Simulation summary

## ordered BaSe0.25S0.75 (space group No. 221)
PBE+D3(BJ) results
remark: doubtful: it includes the strain energy of another functional's geometry
energy of mixing ΔE_mix (reference states: BaS and BaSe, both in space group Fm-3m): 10.13 meV/atom